{"compound": "niobium vanadium germanide Nb2V3Ge", "space_group": "#194", "method": "r2SCAN", "absolute value of eQV_zz/h at the vanadium nucleus [MHz]": 1.54, "highest NQR transition frequency for V [MHz]": 0.306, "germanium electric field gradient (Vzz) [×10²¹ V/m²]": -6.35, "quadrupole asymmetry parameter for germanium": 0.00, "absolute value of eQV_zz/h at the germanium nucleus [MHz]": 30.1, "highest NQR transition frequency for Ge [MHz]": 5.01}
{"compound": "Sr6NiAu2", "space_group": "R-3", "method": "r2SCAN", "absolute value of eQV_zz/h at the nickel nucleus [MHz]": 2.78, "highest NQR transition frequency for Ni [MHz]": 1.39}
{"compound": "ZrAuGe", "space_group": "Pnma", "method": "r2SCAN", "absolute value of eQV_zz/h at the germanium nucleus [MHz]": 37.6, "highest NQR transition frequency for Ge [MHz]": 6.18}
{"compound": "K2ZnSnTe4", "space_group": "I-42m", "method": "r²SCAN+rVV10", "absolute value of eQV_zz/h at the zinc nucleus [MHz]": 1.54, "highest NQR transition frequency for Zn [MHz]": 0.462, "tin electric field gradient (Vzz) [×10²¹ V/m²]": -1.71, "quadrupole asymmetry parameter for tin": 0.00, "tellurium electric field gradient (Vzz) [×10²¹ V/m²]": 46.2, "quadrupole asymmetry parameter for tellurium": 0.66}
{"compound": "lanthanum magnesium iridium boride La2MgIr5B2", "space_group": "#127", "method": "r2SCAN", "absolute value of eQV_zz/h at the magnesium nucleus [MHz]": 2.61, "highest NQR transition frequency for Mg [MHz]": 0.782, "boron electric field gradient (Vzz) [×10²¹ V/m²]": 0.36, "absolute value of eQV_zz/h at the boron nucleus [MHz]": 0.353, "highest NQR transition frequency for B [MHz]": 0.178}
{"compound": "RbCaPS4", "space_group": "#11", "method": "r²SCAN+rVV10", "absolute value of eQV_zz/h at the calcium nucleus [MHz]": 1.65, "highest NQR transition frequency for Ca [MHz]": 0.331, "phosphorus electric field gradient (Vzz) [×10²¹ V/m²]": 0.21, "quadrupole asymmetry parameter for phosphorus": 0.13}
{"compound": "intermetallic Zr2IrGa2", "space_group": "#128", "method": "r2SCAN", "absolute value of eQV_zz/h at the gallium nucleus [MHz]": 8.11, "highest NQR transition frequency for Ga [MHz]": 4.16}
{"compound": "chromium arsenide CrAs", "space_group": "#194", "method": "r2SCAN", "absolute value of eQV_zz/h at the arsenic nucleus [MHz]": 24.2, "highest NQR transition frequency for As [MHz]": 12.1}